Formula & Space group & Functional & Result \\
\hline
Na3Y2ScSe6 & C2/m & r2SCAN+rVV10 & conventional cell volume (24 atoms) 583.9 Å³ \\
Lu3Sc3Al2N & Fmm2 & DFT-PBEsol & conventional cell volume 726.1 Å³; number of formula units Z 4 \\
trigonal CsK2I3 & P-3m1, No. 164 & N12 & conventional cell volume 296.5 Å³; number of atoms in the cell 6 \\
cubic CoO2 & Pa-3, No. 205 & DFT-r2SCAN & conventional cell volume 94.20 Å³; number of atoms in the cell 12 \\
hexagonal NaNbO2 & P6_3/mmc, No. 194 & DFT-r2SCAN & conventional cell volume (8 atoms) 88.33 Å³ \\
orthorhombic PdTi6N4 & Cmcm, No. 63 & DFT-r2SCAN & conventional cell volume (44 atoms) 499.8 Å³ \\
monoclinic Ac4Cu3IrO12 & C2/m, No. 12 & DFT-r2SCAN & conventional cell volume (40 atoms) 505.2 Å³ \\
fergusonite LaNbO4 & C2/c, No. 15 & DFT-r2SCAN & conventional cell volume 335.0 Å³; number of atoms in the cell 24 \\
InAsTe3 & P21/m & DFT-HSE06 & conventional cell volume 437.8 Å³; number of formula units Z 2 \\
monoclinic Ti2TaSi3 & P2/m, No. 10 & DFT-HSE06 & conventional cell volume 87.81 Å³; number of atoms in the cell 6; volume per atom 14.64 Å³ \\
rhombohedral Mg6ZnO7 & R-3m, No. 166 & DFT-PBE & conventional cell volume (hexagonal axes, Z = 3) 407.4 Å³ \\
monoclinic Sn3PtS8 & P2/m, No. 10 & HSE06+D3 & conventional cell volume 267.7 Å³; number of formula units Z 1 \\
trigonal Pt2AgSn2 & P-3m1, No. 164 & DFT-r2SCAN & conventional cell volume 99.60 Å³; number of atoms in the cell 5 \\
orthorhombic VAlB & Cmcm, No. 63 & DFT (LDA) & conventional cell volume 126.0 Å³; number of formula units Z 4; volume per atom 10.50 Å³ \\
PtTe2 & Pa-3 & WC & conventional cell volume 294.5 Å³; number of formula units Z 4; volume per atom 24.55 Å³ \\
tetragonal LiCaN & P4_2/mmc, No. 131 & DFT-r2SCAN & conventional cell volume 92.59 Å³; number of atoms in the cell 6 \\